Calculated properties

BaCu$_3$O$_4$ (Cmmm) was studied in PBEsol+U (remark: without LO-TO splitting), where its highest zone-center phonon frequency equals 581 cm⁻¹.

AgCu3Co4O12 (Im-3) was studied in r2SCAN+U, where its electrons per atom (filled shells, Ag 4d) equals 9.6, its band centre from the Fermi level (filled shells, Ag 4d) equals -2.19 eV, its electrons per atom (filled shells, Cu 3d) equals 9.1, its band centre from the Fermi level (filled shells, Cu 3d) equals -4.37 eV, its electrons per atom (filled shells, Co 3d) equals 7.1 and its band centre from the Fermi level (filled shells, Co 3d) equals -3.08 eV.

Within HSE06 with spin–orbit coupling, p-type conduction in SrCuSb (P6$_3$/mmc) is found to have a highest power factor over relaxation time (300 K) of 2.3 ×10¹⁰ W/(m K² s), a highest power factor over relaxation time (600 K) of 8.3 ×10¹⁰ W/(m K² s) and a highest power factor over relaxation time (900 K) of 17 ×10¹⁰ W/(m K² s).

a Sc$_2$Ta$_2$W$_3$Re$_2$(10$\bar{1}$4) slab (P$\bar{3}$m1) was studied in r2SCAN+rVV10, where its surface energy equals 3.18 J/m².

Within r2SCAN+rVV10, Cs2NbBr4F2 (C2/m) is found to have an electrons per atom (filled shells, Cs 5p) of 6.0, a band centre from the valence band top (filled shells, Cs 5p) of -8.05 eV, an electrons per atom (filled shells, Nb 4d) of 3.0, a band centre from the valence band top (filled shells, Nb 4d) of -3.86 eV, an electrons per atom (filled shells, Br 4p) of 5.5 and a band centre from the valence band top (filled shells, Br 4p) of -2.81 eV.

Within DFT (r2SCAN), Sc3RhO6 (R-3) (remark: without LO-TO splitting) is found to have a highest zone-center phonon frequency of 674 cm⁻¹.

Within hybrid DFT (HSE06), a Mg$_2$(BO$_3$)F(111) slab (Pnma) (top layer half a layer of Mg$_2$B$_2$O$_6$, then F, from the bulk band edges) is found to have a surface ionization energy of 7.70 eV.

Within r2SCAN+U, CdCoF$_6$ (R$\bar{3}$) is found to have a distance to the next valence band of its spin of 0.00 eV.